Simulation summary

Cs3DyEr2Te6 [C2/m] by HSE06 hybrid DFT (remark: 4f levels left out) -> calculated E_gap 1.9 eV